Computed values

C₁₂H₁₂Br₂Cl₂CuN₂ (P1̄, #2); BEEF-vdW; net moment: 1.00 μB/formula unit
perovskite YTiO₃ (Pnma, #62); r2SCAN+D4; net magnetic moment: 1.0 μB/formula unit